Q: What does r²SCAN give for antiperovskite Dy3InN?
A: The unscreened plasma energy of free electrons is 3.30 eV, the lowest plasmon is 0.74 eV, the interband onset is 1.11 eV, the width of clear window above plasmon is 0.36 eV, the sunlight absorbed by an opaque piece is 51 % and the daylight through a 10 nm film is 20 %.

Q: What does r2SCAN+rVV10 give for U(HPO3)2 (space group P-3m1)?
A: The sizes of spin moments (with spin-orbit coupling, U) is 1.57 μB.

Task: estimate the r2SCAN + SOC result for Sr3GaP3 (space group Cmce) (remark: The undoped crystal's own electrons and holes change the coefficient by 10 μV/K or more up to 10¹⁸ per cm³ at 900 K, and the second set's often at heavier doping and lower temperature too. Those values hang on the gap, and on giving electrons and holes the same relaxation time. r2SCAN usually makes a gap too narrow. HSE06 gives these bands a gap of 1.37 eV).
Answer: undoped conductivity over relaxation time (600 K) 0.00024 ×10¹⁸ per Ω m s and undoped conductivity over relaxation time (900 K) 0.012 ×10¹⁸ per Ω m s

Q: What does r2SCAN+U+rVV10 give for MgMnI4 (space group R-3m)?
A: The mean Bader charge (Mg) is 1.68 e, the mean Bader charge (Mn) is 1.22 e and the mean Bader charge (I) is -0.72 e.

Task: estimate the r²SCAN result for Au3Si (space group Pmmn).
Answer: colour CIELAB (L*) 86, colour CIELAB (a*) 0.00, colour CIELAB (b*) 6 and colour CIELAB (C*) 6

Q: What does GGA-PBEsol give for Sr3In2O5Se (space group P4/mmm) (keeping the Ba3In2O5Se lattice)?
A: The lowest optical phonon at the zone centre (negative if imaginary) is -105.4 cm⁻¹.

Q: What does r²SCAN give for a (331) slab of fluorite CaF2?
A: The surface energy is 0.65 J/m².
Experiment gives CaF2 (Fm-3m) a surface energy of 0.45 J/m² (experimental).

Task: estimate the r2SCAN+rVV10 result for FePd(001) (P4/mmm)/Cu(100) (Fm-3m).
Answer: work of separation 3.14 J/m², shortest distance across 2.36 Å and contact potential -0.476 eV

Q: What does r2SCAN + SOC give for ScHfCo2 (space group P4/mmm)?
A: The magnetic anisotropy constant is 0.56 MJ/m³, the magnetic anisotropy energy is 0.11 meV per magnetic atom, the magnetic anisotropy field is 6.6 T, the magnetic hardness parameter is 3.90, the bound on the energy product is 9 kJ/m³ and the spin magnetisation is 0.22 T.

Q: What does r²SCAN give for RbCoH3 (space group P63/mmc)?
A: The states at the Fermi level is 0.049 per eV per atom.

Task: estimate the r2SCAN+rVV10 with HSE06 band edges result for a WTeS/PtS2 van der Waals heterostructure (remark: this method failed a lab check: barrier for holes).
Answer: hole barrier from the lower sheet into the upper -0.866 eV

Task: estimate the r²SCAN result for La4PNS2 (space group P2/m).
Answer: reflectance (450 nm) 25 %, reflectance (550 nm) 16 %, reflectance (633 nm) 7 % and reflectance (650 nm) 6 %